PET-OMat-S (machine-learned potential) run on ordered Mg0.5Cd0.5S [P3m1, No. 156] finished: cell volume V = 98.45 Å³, number of atoms in the cell = 4
vdW-DF2 run on Ba2IrNi [R3m] finished: unit-cell volume (hexagonal axes, 12 atoms) = 442.5 Å³, volume per atom = 36.87 Å³
PBEsol run on TiHf2VSi4 [Pmmm, No. 47] finished: conventional cell volume (8 atoms) = 121.7 Å³, volume per atom = 15.21 Å³
r2SCAN run on HfMoSi2C4 [P3m1] finished: unit-cell volume = 98.11 Å³, number of atoms in the cell = 8
r2SCAN run on L12 Fe3Ni [Pm-3m, No. 221] (remark: doubtful) finished: cell volume V = 46.55 Å³, number of formula units Z = 1
r2SCAN run on Al3Ga5C6 [Pm] finished: cell volume = 167.6 Å³, number of formula units Z = 1
PET-MAD-S 1.6 (machine-learned potential) run on Mg2YZn3 [P4/mmm, No. 123] finished: unit cell volume = 114.8 Å³, number of atoms in the cell = 6
AM05 run on NaO [P6_3/mmc, No. 194] finished: conventional cell volume (8 atoms) = 101.8 Å³
PBEsol run on SrInBi [P6_3/mmc, No. 194] finished: unit cell volume (Z = 2) = 193.5 Å³
r²SCAN+rVV10 run on RbNi2P2 [Cmcm, No. 63] finished: cell volume = 390.8 Å³, number of atoms in the cell = 20
r2SCAN run on Th2Mn3Ni7 [P-62m, No. 189] finished: volume of the conventional unit cell (Z = 1) = 177.7 Å³
SevenNet-l3i5 (machine-learned potential) run on NbIrCo [P63/mmc] finished: volume of the unit cell = 86.05 Å³, number of atoms in the cell = 6
HSE06 run on La8BiSc7O24 [P-1, No. 2] finished: unit cell volume = 546.4 Å³, number of formula units Z = 1
r2SCAN run on YScInN3 [Imm2] finished: volume of the conventional unit cell = 155.6 Å³, number of atoms in the cell = 12
rev-vdW-DF2 run on Bi2MgTe4 [R-3m, No. 166] finished: cell volume (hexagonal axes) = 683.3 Å³, number of atoms in the cell = 21, volume per atom = 32.54 Å³
PBEsol run on Rb2KAu3Sb2 [R-3m, No. 166] finished: unit cell volume (hexagonal axes) = 755.2 Å³, number of formula units Z = 3, volume per atom = 31.47 Å³
r2SCAN run on Ca3PtSi3 [C2/m, No. 12] finished: unit cell volume = 602.0 Å³, number of atoms in the cell = 28
vdW-DF run on RuCu [P4mm] finished: cell volume = 82.36 Å³, number of atoms in the cell = 6
PBEsol run on PtIn2 [Fm-3m, No. 225] finished: unit cell volume (12 atoms) = 259.1 Å³
HSE06 run on BaCuSb [Cmcm, No. 63] finished: conventional cell volume (12 atoms) = 353.4 Å³
SevenNet-l3i5 (machine-learned potential) run on K2RuF6 [P-3m1] finished: volume of the unit cell = 140.5 Å³, number of atoms in the cell = 9
PBEsol run on SbAlPAs [P3m1, No. 156] finished: unit cell volume (4 atoms) = 107.0 Å³
r²SCAN+rVV10 run on CdSnO2 [P4mm] finished: cell volume (Z = 1) = 66.40 Å³
PET-OMAD-S (machine-learned potential) run on Mo [P6_3/mmc, No. 194] finished: unit cell volume (2 atoms) = 31.21 Å³